Calculated properties

Formula; Symmetry; Theory; Average ħω_LO [meV]
Ag3NbTe4; P-43m; r2SCAN+rVV10 and r2SCAN; 14
BiCa2Sr2SbO; #107; r2SCAN+rVV10 and r2SCAN; 26
InZnAsTe; #160; r2SCAN+rVV10 and r2SCAN; 26
AgCSO3F3; #148; r2SCAN+rVV10 and r2SCAN; 30
Ni4Zr3Sb2As2; #121; r2SCAN meta-GGA; 30
SnMgLa2O6; #14; r2SCAN meta-GGA; 62
BeLiP; #129; r2SCAN meta-GGA; 54
ordered W0.75Mo0.25Se1.5S0.5; #156; r2SCAN+rVV10 and r2SCAN; 35